{"formula": "BaFeSi", "sg": "Cmcm", "xc": "r2SCAN+rVV10", "net spin moment [μB/atom]": 0.0}
{"formula": "TaAu", "sg": "P4/nmm", "xc": "r2SCAN meta-GGA", "E_form [eV per atom]": -0.1}